DFT results

[rVV10] Pt3TeS4Se [R3]: unit cell volume (hexagonal axes, Z = 3) = 561.5 Å³, volume per atom = 20.80 Å³
[PET-OMat-S (machine-learned potential)] CdGa2S4 [Fd-3m]: unit cell volume = 1167 Å³, number of atoms in the cell = 56
[MACE-MPA-0 (machine-learned potential)] Sc5AsTe4 [Immm]: unit cell volume = 492.2 Å³, number of atoms in the cell = 20
[PBEsol] NaBaSrO6I [F-43m]: unit cell volume = 553.0 Å³, number of formula units Z = 4
[PBE] KZnP [P63/mmc]: unit cell volume (6 atoms) = 149.6 Å³, volume per atom = 24.94 Å³
[r2SCAN] Na4Ti11O24 [Cmcm]: unit cell volume (Z = 4) = 1884 Å³, volume per atom = 12.08 Å³
[BEEF-vdW] Sc10FeRu [P-1]: unit cell volume (Z = 1) = 260.8 Å³
[PBEsol] InGaP2 [P3m1]: unit cell volume = 362.0 Å³, number of formula units Z = 4
[HSE06] Hf4AuZn [Cmmm]: unit cell volume = 243.1 Å³, number of atoms in the cell = 12, volume per atom = 20.26 Å³
[r2SCAN] Zr2Si2TeSe [P4mm]: unit cell volume = 125.4 Å³, number of formula units Z = 1
[PBEsol] Na2LaRuO6 [Fm-3m]: unit cell volume = 589.8 Å³, number of formula units Z = 4
[HSEsol] Na2AgP [Cmcm]: unit cell volume = 339.0 Å³, number of atoms in the cell = 16